Calculated properties

- PbSn₃S₈ (Cmmm): SevenNet-0 (machine-learned potential) unit cell volume (Z = 2) 612.8 Å³, volume per atom 25.53 Å³